r2SCAN+U predicts that BaAgCoF6 (#1) has a cell volume of 123.8 Å³ and a number of formula units Z of 1.

PET-OMat-S (machine-learned potential) gives CaCu2Zn2 (#139) a volume of the conventional unit cell of 178.6 Å³, a number of atoms in the cell of 10 and a volume per atom of 17.86 Å³.

r²SCAN predicts that GeSi3 (R3m) has a cell volume V (hexagonal axes) of 248.3 Å³ and a number of atoms in the cell of 12.

PET-OMAD-S (machine-learned potential) predicts that Mg2YCAs (#99) has a unit cell volume of 90.64 Å³ and a number of atoms in the cell of 5.

GGA-PBE gives Yb3As2 (#148) a unit-cell volume (hexagonal axes, 45 atoms) of 1164 Å³ and a volume per atom of 25.87 Å³.

LDA gives CdSnAsP (#24) a unit cell volume of 416.9 Å³ and a number of atoms in the cell of 16.

PET-OMAD-S (machine-learned potential) predicts that zincblende GaAs has a cell volume V (Z = 4) of 181.7 Å³.

mBEEF predicts that TaGe2 (#139) has a unit-cell volume of 94.17 Å³ and a number of formula units Z of 2.

rMS-RPBEl gives Cs2MnF2Cl4 (#139) a unit-cell volume (Z = 2) of 610.3 Å³.

GGA-PBEsol gives TaNb2Cr4Mo (#47) a unit-cell volume (Z = 1) of 113.0 Å³.

SevenNet-l3i5 (machine-learned potential) gives Ti2Ni2GaBi (I-42d) a unit-cell volume of 415.1 Å³ and a number of formula units Z of 4.

SevenNet-0 (machine-learned potential) predicts that Fe11Si (#65) has a conventional cell volume of 277.7 Å³ and a number of atoms in the cell of 24.

LDA gives Ti2P4Te (#187) a unit cell volume (Z = 1) of 164.2 Å³.

r²SCAN predicts that Ti26Ta3Nb3N32 (#160) has a cell volume V (hexagonal axes) of 1870 Å³ and a number of formula units Z of 3.

optB86b-vdW predicts that ZrNbZn6 (P4/mmm) has a volume of the conventional unit cell of 125.7 Å³ and a number of formula units Z of 1.

PET-MAD-S 1.6 (machine-learned potential) gives AlGa3O6 (Cm) a volume of the conventional unit cell of 203.5 Å³, a number of atoms in the cell of 20 and a volume per atom of 10.18 Å³.

r²SCAN gives Pd3Ge (#225) a volume of the unit cell of 237.4 Å³, a number of formula units Z of 4 and a volume per atom of 14.84 Å³.

r2SCAN+D4 gives Sb9Te4 (#166) a volume of the conventional unit cell (hexagonal axes, Z = 3) of 1225 Å³.

r²SCAN gives Zr3Nb2Ga3 (P63/mcm) a unit cell volume (16 atoms) of 302.1 Å³ and a volume per atom of 18.88 Å³.

MACE-MPA-0+D3(BJ) (machine-learned potential) gives Ga2AlAs3 (#156) a conventional cell volume (Z = 1) of 136.9 Å³.

GGA-PBEsol predicts that Fe5CoNi4 (#65) has a volume of the conventional unit cell (Z = 2) of 215.8 Å³ and a volume per atom of 10.79 Å³.

LDA gives ZrGeSiS6 (#3) (remark: doubtful: it relaxed to a cell whose proportions differ from the given one's by over 8%) a volume of the unit cell of 270.2 Å³, a number of formula units Z of 1 and a volume per atom of 30.03 Å³.

GFN1-xTB (tight binding) gives MgAg6Cl8 (Fm-3m) a unit cell volume (Z = 4) of 1330 Å³ and a volume per atom of 22.17 Å³.

GGA-PBEsol predicts that NiAlIn (#216) has a unit cell volume (Z = 4) of 204.7 Å³.

r²SCAN predicts that ZrGeN2 (#123) has a conventional cell volume of 48.26 Å³, a number of formula units Z of 1 and a volume per atom of 12.07 Å³.

r2SCAN+rVV10 gives RbAgHg2Br6 (#15) a volume of the conventional unit cell (Z = 4) of 1377 Å³ and a volume per atom of 34.42 Å³.

PW91 gives Sn2SSe (P4/mmm) a cell volume of 108.3 Å³ and a number of formula units Z of 1.

GGA-PBEsol gives LaTaO4 (#115) a cell volume V (6 atoms) of 74.05 Å³.

GGA-PBEsol gives Mg2Sc2Au (#139) a unit-cell volume (Z = 2) of 212.5 Å³.

HISS gives ordered PbGe3.5Si1.5 (#156) a unit cell volume (12 atoms) of 290.3 Å³.

GGA-PBEsol gives Cs2LiInCl6 (#225) a cell volume (Z = 4) of 1066 Å³.

r2SCANh predicts that tetragonal KO2 has a volume of the conventional unit cell of 101.2 Å³ and a number of formula units Z of 2.